Calculated properties

Task: estimate the r²SCAN result for PtRuLa4 (No. 15).
Answer: volume 31 Å³ per atom

Q: What does r²SCAN give for GaPd2Mg2 (No. 15)?
A: The interband ε2 (3 eV) is 9.3 and the interband ε2 (5 eV) is 4.8.

Q: What does HSE06+D3 give for bixbyite In2O3 (Ia-3)?
A: The static permittivity is 10.

Task: estimate the r2SCANh result for Bi3Al13SrSb10Te (No. 156).
Answer: calculated least direct gap 1.35 eV, density 4.70 g/cm³ and energy above competing phases 34 meV/atom

Q: What does r2SCAN+rVV10 give for CdCeRbSe3 (No. 63)?
A: The electron mass (along a) is 9.0 m_e.

Q: What does HSE give for LiY(CN2)2 (Pbcn)?
A: The calculated band gap is 4.8 eV.

Task: estimate the r²SCAN result for ZnSiP (No. 12) (temperature: 300 K).
Answer: median free path (heat carriers) 32 nm, median speed (heat carriers) 3.4 km/s and median lifetime (heat carriers) 8.1 ps

Task: estimate the HSE06+SOC result for Bi2Ba2O5 (No. 123).
Answer: undoped conductivity over relaxation time (a, 300 K) 13 ×10¹⁸ per Ω m s, undoped conductivity over relaxation time (a, 600 K) 17 ×10¹⁸ per Ω m s, undoped conductivity over relaxation time (a, 900 K) 21 ×10¹⁸ per Ω m s, undoped conductivity over relaxation time (c, 300 K) 9.0 ×10¹⁸ per Ω m s, undoped conductivity over relaxation time (c, 600 K) 12 ×10¹⁸ per Ω m s and undoped conductivity over relaxation time (c, 900 K) 15 ×10¹⁸ per Ω m s